{"compound": "rhombohedral MgNiCo₃O₈", "space_group": "No. 166", "system": "calculated at 600 K", "method": "r2SCAN+U", "median phonon MFP for thermal transport [nm]": 22, "κ-weighted median phonon speed [km/s]": 4.1, "thermal-conductivity-weighted median phonon lifetime [ps]": 5.0}
{"compound": "tetragonal EuBi₂O₄Cl", "space_group": "No. 123", "system": "calculated at 300 K", "method": "r²SCAN", "median phonon MFP for thermal transport [nm]": 27, "κ-weighted median phonon speed [km/s]": 2.2, "thermal-conductivity-weighted median phonon lifetime [ps]": 13}
{"compound": "orthorhombic Rb₂SiAs₂", "space_group": "No. 72", "system": "calculated at 300 K", "method": "r2SCAN+rVV10", "median phonon MFP for thermal transport [nm]": 18, "κ-weighted median phonon speed [km/s]": 2.1, "thermal-conductivity-weighted median phonon lifetime [ps]": 7.8}
{"compound": "triclinic Tb₂CuGe₄O₁₂", "space_group": "No. 2", "system": "calculated at 300 K", "method": "r²SCAN", "median phonon MFP for thermal transport [nm]": 34, "κ-weighted median phonon speed [km/s]": 2.6, "thermal-conductivity-weighted median phonon lifetime [ps]": 11}
{"compound": "monoclinic CrP₂O₈", "space_group": "No. 15", "system": "calculated at 600 K", "method": "r²SCAN", "median phonon MFP for thermal transport [nm]": 6.7, "κ-weighted median phonon speed [km/s]": 3.2, "thermal-conductivity-weighted median phonon lifetime [ps]": 1.9}
{"compound": "rhombohedral KLaO₂", "space_group": "No. 166", "system": "calculated at 300 K", "method": "r²SCAN", "median phonon MFP for thermal transport [nm]": 16, "κ-weighted median phonon speed [km/s]": 2.8, "thermal-conductivity-weighted median phonon lifetime [ps]": 5.6}
{"compound": "trigonal YCu₃S₃", "space_group": "No. 162", "system": "calculated at 300 K", "method": "r²SCAN", "median phonon MFP for thermal transport [nm]": 19, "κ-weighted median phonon speed [km/s]": 2.5, "thermal-conductivity-weighted median phonon lifetime [ps]": 7.5}
{"compound": "CuB4O7", "space_group": "Cmcm", "system": "at 300 K", "method": "r²SCAN", "median phonon MFP for thermal transport [nm]": 130, "κ-weighted median phonon speed [km/s]": 5.3, "thermal-conductivity-weighted median phonon lifetime [ps]": 23}
{"compound": "triclinic Fe₁₄O₁₅", "space_group": "No. 2", "system": "calculated at 300 K", "method": "r2SCAN+U", "median phonon MFP for thermal transport [nm]": 41, "κ-weighted median phonon speed [km/s]": 3.2, "thermal-conductivity-weighted median phonon lifetime [ps]": 10}
{"compound": "rhombohedral CaSc₂TiO₆", "space_group": "No. 146", "system": "calculated at 300 K", "method": "r²SCAN", "median phonon MFP for thermal transport [nm]": 57, "κ-weighted median phonon speed [km/s]": 4.4, "thermal-conductivity-weighted median phonon lifetime [ps]": 9.7}